r2SCAN shifted to the HSE06 gap gives Ba3CaCuSi6O17 (space group Ama2) a static refractive index n(0) of 1.61, an electronic dielectric constant of 2.59, a RI at 589 nm of 1.62, a birefringence Δn at long wavelengths of 0.015, a 589 nm birefringence of 0.018 and a ν_d of 68.

r2SCAN shifted to the HSE06 gap gives LaBi2O4Br (space group P4/mmm) a static refractive index n(0) of 2.28, an electronic dielectric constant of 5.20, a RI at 589 nm of 2.38, a birefringence Δn at long wavelengths of 0.142, a 589 nm birefringence of 0.163 and a direct optical absorption onset E_onset at 1 μm⁻¹ of 3.12 eV.

r2SCAN+rVV10 shifted to the HSE06 gap predicts that CH₄NaO₇P₂Sm (space group P2₁/c) has a static refractive index n(0) of 1.67, an electronic dielectric constant of 2.80, a RI at 589 nm of 1.69, a birefringence Δn at long wavelengths of 0.023, a 589 nm birefringence of 0.024 and a ν_d of 68.

r2SCAN shifted to the HSE06 gap predicts that Ba3P3O10Cl (space group Pca21) has a static refractive index n(0) of 1.65, an electronic dielectric constant of 2.72, a RI at 589 nm of 1.66, a birefringence Δn at long wavelengths of 0.022, a 589 nm birefringence of 0.023 and a ν_d of 68.